Calculated properties

Within r²SCAN+rVV10, Bi2Te2S on In2Se3-tet is found to have an interlayer binding energy of 13.1 meV Å⁻², an interlayer spacing of 3.55 Å and an interfacial dipole of -0.0264 eV.

InGaNSb [P3m1] (at 3 GPa) was studied in DFT (r2SCAN), where its a-axis lattice constant equals 3.377 Å, its unit-cell parameter c equals 15.99 Å, its volumetric mass density equals 6.735 g cm⁻³, its mean nearest-neighbour (NN) spacing equals 2.319 Å, its shortest bond length from Ga to its first coordination sphere equals 1.884 Å and its maximum distance from Ga to its first-shell neighbors equals 2.048 Å.

tetragonal AlGa2As3 [I-4m2] (under biaxial strain of +2.4% in the (001) plane) was studied in DFT (PBEsol), where its strain energy per atom equals 8.444 meV per atom and its mean in-plane stress σ_∥ (positive = tensile) equals 2.468 GPa.

A disordered solid solution of GaxIn1−xSb (x = 0.489) [F-43m] was studied in r²SCAN+rVV10, where its heat of formation equals -0.2 eV/atom.

monoclinic C14H13NO4S [P21] was studied in r²SCAN+rVV10, where its density of states effective mass for electrons equals 6.1 m_0, its electron effective density of states (Nc) at 300 K equals 3.8e+20 cm^-3, its energy separation to the next conduction band equals 0.00 eV, its hole effective mass m_h* equals 3.3 m_0, its density of states effective mass of holes equals 9.7 m_0 and its effective valence band density of states (300 K) equals 7.6e+20 cm^-3.

Within DFT (r2SCAN), YRuIrGa2 [I-4m2] is found to have a heat of formation of -0.6 eV/atom.

Within DFT (r2SCAN), LaGa2Al6 [P4/mmm] is found to have a volume per atom of 18 Å^3/atom.

FeCo2Ni5 [Cmmm] was studied in optB88-vdW, where its D(E) averaged from about 0.4 eV below to about 0.4 eV above E_F equals 1.223 states/eV per atom, its spin polarisation near the Fermi level equals -61.96 % and its largest local magnetic moment (spin contribution) equals 2.618 Bohr magnetons.

Within DFT (r2SCAN), hexagonal CrScC2 [P63/mmc] is found to have a fractional change in magnetic moment per fractional change in volume of 3.51 and a B of 189 GPa.

Within DFT (r2SCAN), tetragonal GaCuSr2O3S [P4/nmm] is found to have a mean force-constant self-term for Sr of 120 N/m, a mean force-constant self-term for Cu of 41 N/m, a mean force-constant self-term for Ga of 292 N/m, a mean force-constant self-term for O of 161 N/m and a mean force-constant self-term for S of 108 N/m.

rhombohedral InBi3Se6 [R3m] was studied in r²SCAN+rVV10, where its constant-volume specific heat capacity at 298 K equals 0.200 J g⁻¹ K⁻¹.

151Eu Mössbauer spectroscopy of trigonal Mo2EuFrO8 [P-3m1] was studied in DFT (r2SCAN), where its Eu IS vs. EuF3 equals 2.2 mm/s.

Within DFT (r2SCAN), H substituting for O (site 4 of 6) in P2WO8 [P-1] (1 in 32) is found to have a cell spin magnetic moment of 1 Bohr magnetons.

orthorhombic Ga4Cu4Ti3 [Immm] was studied in DFT (r2SCAN), where its volumetric mass density equals 7.06 g cm⁻³, its energy above the lowest-energy combination of other phases equals 65 meV per atom, its cohesive energy equals 4.01 eV/atom and its density of states at the Fermi level equals 0.35 per eV per atom.

Within DFT (r2SCAN), AlB2-type terbium diboride is found to have a Fermi-level DOS projected onto Tb 5d orbitals (per eV per Tb atom) of 0.56 and a Fermi-level DOS projected onto B 2p orbitals (per eV per B atom) of 0.16.

hexagonal Co6MgP4 [P-6m2] was studied in DFT (r2SCAN), where its mean Bader basin volume V_Bader of Mg equals 5.2 Å^3, its mean Bader basin volume V_Bader of Co equals 10.2 Å^3 and its mean Bader basin volume V_Bader of P equals 14.1 Å^3.

trigonal Rb3VP2O8 [P-3m1] was studied in r²SCAN+U, where its E(VB) − E(VB−1) in the spin channel of the valence-band maximum equals 0.13 eV.

Within DFT (r2SCAN), hexagonal LaGe3 [P63/mmc] is found to have a resistivity–mean free path product along the worst axis of 25.5 ×10⁻¹⁶ Ω m².

Within DFT (r2SCAN), a monoclinic WYN3(10-1) slab [P21/m] (top layer N, then Y, from the bulk band edges) is found to have a surface ionisation energy of 4.8 eV.

monoclinic barium bismuthate [C2/m] was studied in hybrid DFT (HSE06), where its calculated E_g^dir equals 2.033 eV.

Ba3Pd6Sb2As [P-3m1] was studied in r²SCAN+rVV10, where its ε_2 at 0.5 eV excluding the intraband (Drude) term equals 23, its ε_2 at 0.75 eV excluding the intraband (Drude) term equals 18, its ε_2 at 1 eV excluding the intraband (Drude) term equals 18, its ε_2 at 1.25 eV excluding the intraband (Drude) term equals 15, its ε_2 at 1.5 eV excluding the intraband (Drude) term equals 13 and its ε_2 at 2 eV excluding the intraband (Drude) term equals 12.

Within hybrid DFT (HSE06), a fluorine atom occupying an oxygen lattice site in monoclinic HfAs8O18 [C2/c] (on the 8f position with (x, y, z) = (0.2, 0.44, 0.56)) is found to have a (+1/-1) transition level above the valence band of 2.82 eV and a (+1/-1) transition level below the conduction band of 2.32 eV.

Mn4Sb3As [P-6m2] was studied in DFT (r2SCAN), where its fractional change in magnetic moment per fractional change in volume equals 0.76 and its B equals 51.4 GPa.

Ba3Al2Se6 [C2/c] was studied in r²SCAN+rVV10, where its K/G equals 1.92, its longitudinal speed of sound equals 3.49 km/s, its sound velocity v_T (shear mode) equals 1.94 km/s, its mean sound velocity v_m equals 2.16 km/s, its θ_D equals 207 K and its κ_ph,min equals 0.42 W m-1 K-1.